DFT results

When LaAsO₃ (space group No. 166) is calculated with DFT-HSE06, the theoretical band gap is 5.3 eV.